When Li5V7O12 in P1, no. 1 is calculated with r2SCAN+U, the mean net atomic charge of Li from Bader analysis is 0.90 e, the mean net atomic charge of V from Bader analysis is 1.79 e and the mean net atomic charge of O from Bader analysis is -1.42 e. When AgHgAlTe3 in Cm, no. 8 is calculated with PET-OMat-S+D3(BJ) (machine-learned potential) (remark: without LO-TO splitting), the highest-frequency Γ mode without LO–TO splitting is 325 cm^-1. When a neutral nitrogen monovacancy (V_{N}) in Ti4ReN5 in I4/m, no. 87 is calculated with r²SCAN, the change in net spin moment caused by a single vacancy is 0.00 μ_B. We ran r²SCAN on a crystalline Ti3Ir electrode on a-ZrO2, with 7 interfacial O atoms per nm² (remark: a learned potential made the glass; this method failed its lab check) and found that its effective work function (EWF) is 3.779 eV. We ran DD-RSH-CAM on Rb2InGaAs2O in Cm, no. 8 (at 2 GPa) and found that its theoretical direct band gap is 2.052 eV. We ran r²SCAN on HfZr3Fe8 in R3m, no. 160 and found that its free-carrier plasma frequency is 3.38 eV, its √⟨v_F²⟩ is 3.40 ×10⁵ m/s, its resistivity–mean free path product (ρλ) is 15.9 ×10⁻¹⁶ Ω m², its minimum plasma frequency is 3.37 eV, its ħω_p (max) is 3.38 eV and its resistivity × MFP along the best axis is 15.8 ×10⁻¹⁶ Ω m². We ran r²SCAN on La4In3Sn in I4/mmm, no. 139 and found that its ρλ along the worst axis is 31.0 ×10⁻¹⁶ Ω m². We ran r²SCAN on Nb4SnC2As in P-6m2 and found that its enthalpy of formation is -0.6 eV/atom. When BaSr3O4 in Pm-3m is calculated with optB88-vdW (remark: without LO-TO splitting), the highest-frequency Γ mode without LO–TO splitting is 311 cm^-1. We ran r²SCAN on Mg2Ag5Ga in Pbam, no. 55 and found that its L* (CIELAB colour) is 91, its redness (a*) is -3, its b* value is 4 and its C*ab is 5. We ran r²SCAN on NaPb2IrO6 in R3 and found that its Pb 6s partial density of states at the Fermi level per eV per Pb atom is 0.057, its Pb 6p partial density of states at the Fermi level per eV per Pb atom is 0.056, its Ir 5d partial density of states at the Fermi level per eV per Ir atom is 0.99 and its O 2p partial density of states at the Fermi level per eV per O atom is 0.17. We ran HSE06 with spin–orbit coupling on Sc2SnTe4 in C2/m, no. 12 and found that its S_undoped(300 K) is -126 uV/K, its S_undoped(600 K) is -82 uV/K and its S_undoped(900 K) is -59 uV/K. We ran r2SCAN+rVV10 on Cs3Cu2SnBr9 in P-3m1, no. 164 and found that its free-carrier plasma frequency is 1.64 eV, its √⟨v_F²⟩ is 3.37 ×10⁵ m/s, its resistivity–mean free path product (ρλ) is 70.1 ×10⁻¹⁶ Ω m², its minimum plasma frequency is 1.34 eV, its ħω_p (max) is 1.77 eV and its resistivity × MFP along the best axis is 63.5 ×10⁻¹⁶ Ω m². When holes in Ta2PdS6 in C2/m, no. 12 is calculated with r2SCAN with spin–orbit coupling (remark: The undoped crystal's own electrons and holes change the coefficient by 10 μV/K or more up to 10²⁰ per cm³ at 300 K, up to 10²⁰ at 600 K and up to 10²⁰ at 900 K, and the second set's often at heavier doping and lower temperature too. Those values, of which some even have their sign reversed, hang on the overlap, and on giving electrons and holes the same relaxation time. r2SCAN can close a real gap. HSE06 gives these bands a gap of 0.32 eV), the thermoelectric power at 900 K and a carrier density of 1e+18 cm⁻³ is -7 uV/K, the thermoelectric power at 900 K and a carrier density of 1e+19 cm⁻³ is -5 uV/K, the thermoelectric power at 900 K and a carrier density of 1e+20 cm⁻³ is 16 uV/K and the thermoelectric power at 900 K and a carrier density of 1e+21 cm⁻³ is 29 uV/K. We ran r2SCAN+rVV10 on InGa2Sb3 in Cc (at 300 K) and found that its κL along a is 14 W m⁻¹ K⁻¹, its lattice thermal conductivity κl in the b direction is 12 W m⁻¹ K⁻¹ and its κ_lat (c axis) is 13 W m⁻¹ K⁻¹. When Sr2FeTeO6 in P-1 is calculated with r2SCAN+U shifted to the HSE06 gap, the theoretical absorption edge offset above Eg is 1.38 eV, the direct absorption onset at α = 10 μm⁻¹ is 4.55 eV, the α_dir(589 nm) is 0.00 per μm and the theoretical maximum power conversion efficiency of a 0.5 μm thick solar cell from direct absorption is 3.2 %.